Calculated properties

- TiFeP in P-62m: r²SCAN unit cell volume (9 atoms) 108.4 Å³
- K2Ag in P6/mmm: r2SCAN+SOC unit cell volume 113.6 Å³, number of atoms in the cell 3, volume per atom 37.87 Å³
- Cu3InO6 in R-3m: r2SCAN+rVV10 volume of the conventional unit cell (hexagonal axes) 437.7 Å³, number of atoms in the cell 30
- Hf3MoC2Si2 in P3m1: SCAN+rVV10 unit cell volume 115.3 Å³, number of atoms in the cell 8
- K3Bi2(PO4)3 in C2/c: r²SCAN cell volume V 1138 Å³, number of formula units Z 4
- Cs5AuCl4 in C2/m: GGA-PBEsol volume of the unit cell 837.0 Å³, number of formula units Z 2
- Ca3Mg5Si8O24 in P1: HSE unit cell volume (40 atoms) 440.0 Å³
- BiGaO3 in Pm-3m: MACE-MPA-0+D3(BJ) (machine-learned potential) unit cell volume 58.29 Å³, number of formula units Z 1
- Sn3CuAu2 in R-3c: GGA-PBEsol unit cell volume (hexagonal axes) 764.4 Å³, number of atoms in the cell 36, volume per atom 21.23 Å³
- tetragonal PbTiO3 in P4mm: GGA-PBE cell volume V (5 atoms) 70.26 Å³
- HfZrTi2O8 in Pmmm: SevenNet-0 (machine-learned potential) cell volume V 142.8 Å³, number of formula units Z 1
- LiAg7Mg16Ga8Te32 in I-42m: HSEsol conventional cell volume (Z = 2) 4018 Å³, volume per atom 31.39 Å³
- LaTaO4 in P-4m2: GGA-PBE unit-cell volume 76.74 Å³, number of formula units Z 1, volume per atom 12.79 Å³
- PdSnI6 in P-31c: r2SCAN+rVV10 conventional cell volume (16 atoms) 566.2 Å³
- RbCu3Se2 in P-3m1: HSE unit-cell volume 173.9 Å³, number of atoms in the cell 6
- ordered Mg0.125Zn0.875O in R3m: GGA-PBE cell volume (hexagonal axes, 48 atoms) 592.5 Å³
- Sc4InAlN6 in Amm2: GGA-PBEsol volume of the conventional unit cell (Z = 2) 264.0 Å³
- Zr3PbO in Cmcm: OFR2 unit cell volume (Z = 4) 366.8 Å³
- RaSr3 in Pm-3m: GGA-PBEsol volume of the conventional unit cell (4 atoms) 222.4 Å³
- PtCuAl3 in P3m1: EAM (force field) conventional cell volume (Z = 1) 78.94 Å³
- sc As: rSCAN cell volume V (1 atom) 19.99 Å³, volume per atom 19.99 Å³
- Ti4Be4Al in Immm: r²SCAN unit cell volume (18 atoms) 235.3 Å³
- RuFeSe4 in P2/m: MACE-MPA-0 (machine-learned potential) unit cell volume 107.2 Å³, number of formula units Z 1, volume per atom 17.87 Å³
- Au2RuCl6 in C2/c: r2SCAN+rVV10 volume of the conventional unit cell (36 atoms) 866.5 Å³